Computed values

Ni5ZnAl2 (I4/mmm, #139) / r2SCAN / ratio of absorption cross-section to particle volume for a small sphere suspended in water at wavelengths of 400 to 700 nm: 23 μm²/μm³ / ratio of absorption cross-section to particle volume for a small sphere suspended in water at wavelengths of 700 to 1350 nm: 5.7 μm²/μm³
Cu6GaSn (Pmm2) / r2SCAN / ratio of absorption cross-section to particle volume for a small sphere suspended in water at wavelengths of 400 to 700 nm: 21 μm²/μm³ / ratio of absorption cross-section to particle volume for a small sphere suspended in water at wavelengths of 700 to 1350 nm: 1.6 μm²/μm³
NiRhGe2 (Pmc2_1, #26) / r2SCAN / ratio of absorption cross-section to particle volume for a small sphere suspended in water at wavelengths of 400 to 700 nm: 12 μm²/μm³ / ratio of absorption cross-section to particle volume for a small sphere suspended in water at wavelengths of 700 to 1350 nm: 4.1 μm²/μm³
Ca2NiZn (P2_1/m, #11) / r2SCAN / ratio of absorption cross-section to particle volume for a small sphere suspended in water at wavelengths of 400 to 700 nm: 24 μm²/μm³ / ratio of absorption cross-section to particle volume for a small sphere suspended in water at wavelengths of 700 to 1350 nm: 7.1 μm²/μm³
VWRu2 (P4/mmm, #123) / r2SCAN / ratio of absorption cross-section to particle volume for a small sphere suspended in water at wavelengths of 400 to 700 nm: 7.2 μm²/μm³ / ratio of absorption cross-section to particle volume for a small sphere suspended in water at wavelengths of 700 to 1350 nm: 2.4 μm²/μm³
BaPd2GaAl2 (Cmcm) / r2SCAN / ratio of absorption cross-section to particle volume for a small sphere suspended in water at wavelengths of 400 to 700 nm: 19 μm²/μm³ / ratio of absorption cross-section to particle volume for a small sphere suspended in water at wavelengths of 700 to 1350 nm: 6.4 μm²/μm³
Lu2Ni2Al (Immm, #71) / r2SCAN / ratio of absorption cross-section to particle volume for a small sphere suspended in water at wavelengths of 400 to 700 nm: 19 μm²/μm³ / ratio of absorption cross-section to particle volume for a small sphere suspended in water at wavelengths of 700 to 1350 nm: 5.5 μm²/μm³
Zr2CuGa3 (P6_3/mmc, #194) / r2SCAN / ratio of absorption cross-section to particle volume for a small sphere suspended in water at wavelengths of 400 to 700 nm: 12 μm²/μm³ / ratio of absorption cross-section to particle volume for a small sphere suspended in water at wavelengths of 700 to 1350 nm: 5.0 μm²/μm³
Hf2ZrCoCu2Al3 (Amm2, #38) / r2SCAN / ratio of absorption cross-section to particle volume for a small sphere suspended in water at wavelengths of 400 to 700 nm: 14 μm²/μm³ / ratio of absorption cross-section to particle volume for a small sphere suspended in water at wavelengths of 700 to 1350 nm: 5.2 μm²/μm³
Nb5Mo4Cu (P4/mmm, #123) / r2SCAN / ratio of absorption cross-section to particle volume for a small sphere suspended in water at wavelengths of 400 to 700 nm: 11 μm²/μm³ / ratio of absorption cross-section to particle volume for a small sphere suspended in water at wavelengths of 700 to 1350 nm: 3.6 μm²/μm³
Ca4TiTa3N8 (R-3m, #166) / r2SCAN / ratio of absorption cross-section to particle volume for a small sphere suspended in water at wavelengths of 400 to 700 nm: 11 μm²/μm³ / ratio of absorption cross-section to particle volume for a small sphere suspended in water at wavelengths of 700 to 1350 nm: 23 μm²/μm³
Mg6PdCu2 (Immm, #71) / r2SCAN / ratio of absorption cross-section to particle volume for a small sphere suspended in water at wavelengths of 400 to 700 nm: 15 μm²/μm³ / ratio of absorption cross-section to particle volume for a small sphere suspended in water at wavelengths of 700 to 1350 nm: 2.3 μm²/μm³
Ti3FeRu4 (P4/mmm) / r2SCAN / ratio of absorption cross-section to particle volume for a small sphere suspended in water at wavelengths of 400 to 700 nm: 6.7 μm²/μm³ / ratio of absorption cross-section to particle volume for a small sphere suspended in water at wavelengths of 700 to 1350 nm: 2.8 μm²/μm³
La2Ag7Al3 (P2/m) / r2SCAN / ratio of absorption cross-section to particle volume for a small sphere suspended in water at wavelengths of 400 to 700 nm: 26 μm²/μm³ / ratio of absorption cross-section to particle volume for a small sphere suspended in water at wavelengths of 700 to 1350 nm: 5.7 μm²/μm³
TiPd6Pt (P4/mmm, #123) / r2SCAN / ratio of absorption cross-section to particle volume for a small sphere suspended in water at wavelengths of 400 to 700 nm: 10 μm²/μm³ / ratio of absorption cross-section to particle volume for a small sphere suspended in water at wavelengths of 700 to 1350 nm: 2.9 μm²/μm³
Y3Mg2Ru (Cmmm, #65) / r2SCAN / ratio of absorption cross-section to particle volume for a small sphere suspended in water at wavelengths of 400 to 700 nm: 19 μm²/μm³ / ratio of absorption cross-section to particle volume for a small sphere suspended in water at wavelengths of 700 to 1350 nm: 6.9 μm²/μm³
BaPb (Cmcm, #63) / r2SCAN / ratio of absorption cross-section to particle volume for a small sphere suspended in water at wavelengths of 400 to 700 nm: 14 μm²/μm³ / ratio of absorption cross-section to particle volume for a small sphere suspended in water at wavelengths of 700 to 1350 nm: 3.7 μm²/μm³
Y2Ga4Al3 (Cmce, #64) / r2SCAN / ratio of absorption cross-section to particle volume for a small sphere suspended in water at wavelengths of 400 to 700 nm: 10 μm²/μm³ / ratio of absorption cross-section to particle volume for a small sphere suspended in water at wavelengths of 700 to 1350 nm: 3.3 μm²/μm³
Sr2Pd4CuSb3 (P-4m2, #115) / r2SCAN / ratio of absorption cross-section to particle volume for a small sphere suspended in water at wavelengths of 400 to 700 nm: 27 μm²/μm³ / ratio of absorption cross-section to particle volume for a small sphere suspended in water at wavelengths of 700 to 1350 nm: 9.3 μm²/μm³
V4AlC3 MAX phase (P6_3/mmc, #194) / r2SCAN / ratio of absorption cross-section to particle volume for a small sphere suspended in water at wavelengths of 400 to 700 nm: 12 μm²/μm³ / ratio of absorption cross-section to particle volume for a small sphere suspended in water at wavelengths of 700 to 1350 nm: 2.9 μm²/μm³
Ni3Cu (R-3m, #166) / r2SCAN / ratio of absorption cross-section to particle volume for a small sphere suspended in water at wavelengths of 400 to 700 nm: 19 μm²/μm³ / ratio of absorption cross-section to particle volume for a small sphere suspended in water at wavelengths of 700 to 1350 nm: 3.6 μm²/μm³
CuAu (Pmma, #51) / r2SCAN / ratio of absorption cross-section to particle volume for a small sphere suspended in water at wavelengths of 400 to 700 nm: 27 μm²/μm³ / ratio of absorption cross-section to particle volume for a small sphere suspended in water at wavelengths of 700 to 1350 nm: 1.9 μm²/μm³
NiPtSb (P2_1/m, #11) / r2SCAN / ratio of absorption cross-section to particle volume for a small sphere suspended in water at wavelengths of 400 to 700 nm: 15 μm²/μm³ / ratio of absorption cross-section to particle volume for a small sphere suspended in water at wavelengths of 700 to 1350 nm: 5.9 μm²/μm³
C15 ZrV2 / r2SCAN / ratio of absorption cross-section to particle volume for a small sphere suspended in water at wavelengths of 400 to 700 nm: 11 μm²/μm³ / ratio of absorption cross-section to particle volume for a small sphere suspended in water at wavelengths of 700 to 1350 nm: 4.5 μm²/μm³